[DFT-HSE06] BaRh(PO4)2 (C2/m): calculated band gap Eg = 1.04 eV
[DFT-r2SCAN] YBi2O4I (P4/mmm, No. 123): EFG tensor eigenvalue Vzz for Y = -1.44 ×10²¹ V/m², EFG asymmetry parameter η at the Y site = 0.00, EFG tensor eigenvalue Vzz for Bi = -20.8 ×10²¹ V/m², EFG asymmetry parameter η at the Bi site = 0.00, magnitude of CQ(Bi) = 213 MHz, highest nuclear quadrupole resonance frequency of bismuth = 35.4 MHz
[DFT-r2SCAN] Ba4MgSb3O12 (Im-3m): formation energy = -2.43 eV/atom
[DFT-r2SCAN] Ca2Cu3 (Cmce, No. 64): C11 = 83.2 GPa, C12 = 39.0 GPa, C13 = 52.1 GPa, C22 = 77.7 GPa, C23 = 42.6 GPa, C33 = 91.2 GPa
[DFT-r2SCAN] Hf3RhIrCuAl3 (P-6): Hf 5d contribution to N(EF) in states per eV per Hf atom = 0.27, Rh 4d contribution to N(EF) in states per eV per Rh atom = 0.28, Ir 5d contribution to N(EF) in states per eV per Ir atom = 0.34, Cu 3d contribution to N(EF) in states per eV per Cu atom = 0.042, Al 3p contribution to N(EF) in states per eV per Al atom = 0.11
[r2SCAN+rVV10] KGd2CuSe4 (Cmcm, No. 63), at 300 K: lattice thermal conductivity along the a axis within a single 100 nm grain = 2.4 W m-1 K-1, κL ∥ b (within one 100 nm grain) = 0.97 W m-1 K-1, c-axis lattice thermal conductivity of a single 100 nm grain = 1.1 W m-1 K-1
[DFT-r2SCAN] LaPaS3 (Pnma, No. 62): magnetic moment per atom = 0.00 μ_B/atom
[r2SCAN+U] Ba2Ti2O5 (Pmmm, No. 47): average Bader charge of Ba = 1.50 e, average Bader charge of Ti = 1.89 e, average Bader charge of O = -1.36 e
[DFT-r2SCAN] Sc2HfRh3Ge3 (Amm2, No. 38): formation energy = -1.02 eV/atom
[DFT-r2SCAN] A15 Nb3Pt (310) (Pm-3n, No. 223): work function φ = 4.05 eV
[DFT-r2SCAN] NaOH·H2O (P21/c, No. 14): energy per unit area required to peel a layer from the bulk = 11.3 meV/Å²
[r2SCAN+rVV10 with HSE06 band edges] orthorhombic NdRhO3 (011) on λ-LaBO3 (011) (remark: 4f levels left out): valence band discontinuity ΔEv (positive if higher in the film) = 2.42 eV, conduction band discontinuity ΔEc (positive if higher in the film) = -2.05 eV
[rev-vdW-DF2] antimony selenoiodide (SbSeI) (P21/c, No. 14): calculated maximum gap around the Fermi energy = 1.248 eV, calculated electronic gap between occupied and empty levels = 1.248 eV [observed: SbSeI (SbSI type, Pnma): band gap = 1.61 eV]
[r2SCAN+rVV10] HgVO3 (P-1, No. 2) (remark: without LO-TO splitting): maximum zone-center phonon frequency (no LO-TO splitting) = 995 1/cm
[DFT-r2SCAN] In11S16 (R-3m): ρ_calc = 4.56 g/cm^3, cohesive energy per atom = 3.48 eV/atom, DOS at EF = 0.035 per eV per atom
[PBEsol+DMFT at 600 K with a fixed double counting, paramagnetic] Mn6Fe7 (I4/mmm, No. 139), double counting: fixed, bands: pbesol, kelvin: 600: paramagnetic DMFT band gap = 0.0 eV, largest long-time local moment (z component, paramagnetic DMFT) = 3.09 μB, largest single-axis instantaneous local moment from dynamical mean-field theory = 3.40 μB